DFT results

When tetragonal Ca8AgPd3 [P422] is calculated with PET-MAD-S 1.6 (machine-learned potential), the conventional cell volume is 341.7 Å³, the number of formula units Z is 1 and the volume per atom is 28.48 Å³.
We ran r2SCAN on cubic TiMo2Al [F-43m] and found that its unit cell volume is 248.0 Å³ and its number of atoms in the cell is 16.
When cubic AlIn3P4 [Pm-3m] is calculated with LDA, the volume of the conventional unit cell is 152.7 Å³ and the number of formula units Z is 1.
We ran r2SCAN on NaAlTe2 [I4/mcm] and found that its cell volume (Z = 4) is 470.9 Å³.
When tetragonal Ag2ScInS4 [I-4] is calculated with r²SCAN+D3(BJ), the unit cell volume is 384.0 Å³ and the number of atoms in the cell is 16.
When monoclinic Zn2C3 [C2/m] is calculated with HSE06, the unit cell volume is 118.0 Å³, the number of formula units Z is 2 and the volume per atom is 11.80 Å³.
We ran r2SCAN on tetragonal Pd12In3Sn [P4/mmm] and found that its unit cell volume (Z = 1) is 256.1 Å³.
We ran PBEsol on monoclinic InGaO3 and found that its unit cell volume (20 atoms) is 247.2 Å³.
When diamond-cubic germanium [Fd-3m] is calculated with LDA, the unit-cell volume is 174.8 Å³, the number of atoms in the cell is 8 and the volume per atom is 21.85 Å³.
When monoclinic SnPtS4 [P2/m] is calculated with MACE-MPA-0+D3(BJ) (machine-learned potential), the unit cell volume is 122.8 Å³ and the number of atoms in the cell is 6.
We ran r2SCAN on monoclinic La3Co2Si4 [C2/m] and found that its volume of the unit cell (Z = 2) is 362.9 Å³ and its volume per atom is 20.16 Å³.
We ran r2SCAN on AlSb [F-43m] and found that its unit cell volume is 236.4 Å³ and its number of atoms in the cell is 8.
We ran r2SCAN on Y2Ru2Sn [C2/c] and found that its conventional cell volume (Z = 4) is 431.4 Å³.
When Sr2MnVO6 [P4/mmm] is calculated with PBEsol, the cell volume V (10 atoms) is 109.7 Å³ and the volume per atom is 10.97 Å³.
When B1 germanium carbide is calculated with CHGNet 0.3.0 (machine-learned potential), the volume of the unit cell is 82.39 Å³, the number of formula units Z is 4 and the volume per atom is 10.30 Å³.
When Zr6SiSb2 [P-62m] is calculated with PBEsol, the volume of the unit cell (9 atoms) is 189.7 Å³.
We ran PBEsol on LaSc3 [P-6m2] and found that its conventional cell volume is 104.7 Å³ and its number of atoms in the cell is 4.
We ran PBE on tetragonal La2CuGa [P4/mmm] and found that its volume of the unit cell is 103.0 Å³ and its number of formula units Z is 1.
When Pd3Se4 [R-3m] is calculated with optB86b-vdW, the volume of the unit cell (hexagonal axes) is 410.1 Å³ and the number of formula units Z is 3.
We ran r²SCAN+U on trigonal NiAsO4 [P3121] and found that its volume of the conventional unit cell is 246.6 Å³ and its number of atoms in the cell is 18.
When cubic gallium selenide (GaSe) [Fm-3m] is calculated with PBEsol, the unit-cell volume is 160.2 Å³ and the number of formula units Z is 4.
When monoclinic Cu4NiGe2S7 [C2] is calculated with r2SCAN, the unit-cell volume (Z = 2) is 504.6 Å³.
We ran PBEsol on orthorhombic Y3Ga4AlN8 [C222] and found that its unit cell volume is 365.0 Å³, its number of atoms in the cell is 32 and its volume per atom is 11.41 Å³.
We ran MS1 on tetragonal TaTiMo3 [I4mm] and found that its volume of the conventional unit cell (10 atoms) is 159.7 Å³.